Simulation summary

| Compound | Space group | Theory | Mean phonon frequency ⟨ω⟩ for Mo atoms [cm^-1] | Mean phonon frequency ⟨ω⟩ for S atoms [cm^-1] | Mean phonon frequency ⟨ω⟩ for O atoms [cm^-1] |
|---|---|---|---|---|---|
| MoO(SO4) | P-1 | r2SCAN+U | 238 | 694 | 504 |